DFT results

- rhombohedral Cs3Y2Br9 (No. 167): r2SCAN+rVV10 isochoric specific heat at 298 K 0.263 J/(g K)
- alpha-Al2O3 (R-3c), N on O's site next to Zn on Al's site: HSE transition level above valence band (+2/0) 1.66 eV, transition level below conduction band (+2/0) 6.45 eV, transition level above valence band (0/-1) 2.04 eV, transition level below conduction band (0/-1) 6.06 eV, transition level above valence band (-1/-2) 3.77 eV, transition level below conduction band (-1/-2) 4.33 eV